| crystal | space group | method | result |
|---|---|---|---|
| wadeite-type Rb₂ZrSi₃O₉ | - | r2SCAN shifted to the HSE06 gap | refractive index at 589 nm (E ⊥ c) 1.64; nc(589 nm) 1.67 |
| Ce₂ICl₅ | Pm | r2SCAN+U shifted to the HSE06 gap | refractive index n at 3° from [100] (λ = 589 nm) 1.87; refractive index (589 nm, nearly ⊥ ab plane) 1.90; refractive index n along [010] at λ = 589 nm 1.93 |
| Fr₂Ga₂As₂O | C2/m | r2SCAN+rVV10 shifted to the HSE06 gap | refractive index n at 21° from [100] (λ = 589 nm) 2.57; n(589 nm) at 11° from c 2.93; refractive index n along [010] at λ = 589 nm 3.41 |
| BiIn2GaS6 | P21/m | r2SCAN+rVV10 shifted to the HSE06 gap | n(589 nm) at 13° from c 2.88; refractive index n at 40° from [100] (λ = 589 nm) 2.92; refractive index n along [010] at λ = 589 nm 2.98 |
| CsRbLiI₃ | Cmcm | r2SCAN+rVV10 shifted to the HSE06 gap | refractive index na at 589 nm 1.83; refractive index n along [010] at λ = 589 nm 1.85; nc(589 nm) 1.83 |
| tetragonal LaBiOS₂ | - | r2SCAN shifted to the HSE06 gap with spin–orbit coupling | refractive index at 589 nm (E ⊥ c) 4.09; nc(589 nm) 3.15 |
| C₆H₁₆Cu₂N₂O₁₂ | P1̄ | r2SCAN+rVV10 shifted to the HSE06 gap | refractive index n at 53° from [100] (λ = 589 nm) 1.46; refractive index for 589 nm light polarised at an angle of 18° to the b-axis 1.67; n(589 nm) at 28° from c 1.80 |
| C2H14N2Nd2O16S4 | P21/c | r2SCAN+rVV10 shifted to the HSE06 gap | refractive index n at 17° from [100] (λ = 589 nm) 1.63; refractive index n along [010] at λ = 589 nm 1.67; n(589 nm) at 15° from c 1.70 |
| Bi₂OF₄ | C2/c | r2SCAN shifted to the HSE06 gap | refractive index n along [010] at λ = 589 nm 1.98; refractive index n at 3° from [100] (λ = 589 nm) 1.98; refractive index (589 nm, nearly ⊥ ab plane) 2.01 |
| V2AtBr5 | C2 | r2SCAN+U+rVV10 shifted to the HSE06 gap | refractive index for 589 nm light polarised at an angle of 10° to the b-axis 2.02; refractive index n at 24° from [100] (λ = 589 nm) 2.28; n(589 nm) at 24° from c 2.77 |
| C₁₁H₁₄N₂O₄ | P1̄ | r2SCAN+rVV10 shifted to the HSE06 gap | n(589 nm) at 43° from c 1.51; refractive index for 589 nm light polarised at an angle of 41° to the b-axis 1.92; refractive index n at 38° from [100] (λ = 589 nm) 2.25 |
| CsNaTiSe3 | Cmcm | r2SCAN+rVV10 shifted to the HSE06 gap | refractive index na at 589 nm 2.62; refractive index n along [010] at λ = 589 nm 2.60; nc(589 nm) 3.39 |
| Cd(HSO4)2 | P21/c | r2SCAN+rVV10 shifted to the HSE06 gap | nc(589 nm) 1.62; refractive index n along [010] at λ = 589 nm 1.64; refractive index na at 589 nm 1.64 |
| ZnGa2Te3Se | P1 | r2SCAN+rVV10 shifted to the HSE06 gap | refractive index for 589 nm light polarised at an angle of 54° to the b-axis 3.23; refractive index for 589 nm light polarised at an angle of 41° to the b-axis 3.40; n(589 nm) at 42° from c 3.49 |
| Tl₂HgZnCl₆ | C2/m | r2SCAN+rVV10 shifted to the HSE06 gap | refractive index n along [010] at λ = 589 nm 2.07; n(589 nm) at 24° from c 2.09; refractive index n at 11° from [100] (λ = 589 nm) 2.16 |
| C₁₀H₁₈O₆ | P2₁/c | r2SCAN+rVV10 shifted to the HSE06 gap | refractive index n along [010] at λ = 589 nm 1.61; n(589 nm) at 29° from c 1.62; refractive index n at 30° from [100] (λ = 589 nm) 1.64 |
| SrGa₂GeO₆ | C2/c | r2SCAN shifted to the HSE06 gap | refractive index n along [010] at λ = 589 nm 1.72; refractive index n at 589 nm for polarisation normal to (100) 1.73; nc(589 nm) 1.80 |
| Al7Se10 | R32 | r2SCAN+rVV10 shifted to the HSE06 gap | refractive index at 589 nm (E ⊥ c) 2.46; nc(589 nm) 2.47 |
| Ba₂MgB₂S₆ | C2/m | r2SCAN shifted to the HSE06 gap | n(589 nm) at 14° from c 2.05; refractive index n along [010] at λ = 589 nm 2.36; refractive index n at 15° from [100] (λ = 589 nm) 2.41 |
| Mn₂VO₆ | P4₂/mnm | r2SCAN+U shifted to the HSE06 gap | refractive index at 589 nm (E ⊥ c) 2.47; nc(589 nm) 3.37 |
| HfNAt | Pmmn | r2SCAN+rVV10 shifted to the HSE06 gap | refractive index na at 589 nm 2.97; refractive index n along [010] at λ = 589 nm 2.56; nc(589 nm) 2.54 |
| Rb₃Co₂H₉ | P6₃/mmc | r2SCAN shifted to the HSE06 gap | refractive index at 589 nm (E ⊥ c) 1.66; nc(589 nm) 1.77 |
| Zr₅Ti₇O₂₄ | Pc | r2SCAN shifted to the HSE06 gap | refractive index na at 589 nm 2.25; RI (λ = 589 nm, ⊥ ab plane) 2.34; refractive index n along [010] at λ = 589 nm 2.41 |
| Ca₂HfTiN₄ | P2/m | r2SCAN shifted to the HSE06 gap | n(589 nm) at 30° from c 3.61; refractive index n along [010] at λ = 589 nm 3.86; refractive index n at 11° from [100] (λ = 589 nm) 3.91 |
| KLi₂LaBr₆ | R3 | r2SCAN+rVV10 shifted to the HSE06 gap | refractive index at 589 nm (E ⊥ c) 1.81; nc(589 nm) 1.79 |
| Li₂DyYS₄ | P2/m | r2SCAN shifted to the HSE06 gap | refractive index n at 589 nm for polarisation normal to (100) 2.36; nc(589 nm) 2.47; refractive index n along [010] at λ = 589 nm 2.47 |
| La₃RhO₇ | Cmcm | r2SCAN shifted to the HSE06 gap | refractive index na at 589 nm 3.09; refractive index n along [010] at λ = 589 nm 3.05; nc(589 nm) 2.90 |
| GaTiF5 | C2/c | r2SCAN+U shifted to the HSE06 gap | n(589 nm) at 6° from c 1.76; refractive index n along [010] at λ = 589 nm 1.83; RI at 589 nm (almost normal to the bc plane) 1.89 |
| RbCaNdCl₆ | P3̄1c | r2SCAN+rVV10 shifted to the HSE06 gap | refractive index at 589 nm (E ⊥ c) 1.66; nc(589 nm) 1.64 |
| SrLaMgNbO₆ | I4̄ | r2SCAN shifted to the HSE06 gap | refractive index at 589 nm (E ⊥ c) 2.09; nc(589 nm) 2.14 |
| LiSr₃Be₃(BO₃)₃F₄ | R3m | r2SCAN shifted to the HSE06 gap | refractive index at 589 nm (E ⊥ c) 1.59; nc(589 nm) 1.55 |
| YCuSnS₃ | Ama2 | r2SCAN shifted to the HSE06 gap | refractive index na at 589 nm 3.03; refractive index n along [010] at λ = 589 nm 3.12; nc(589 nm) 3.06 |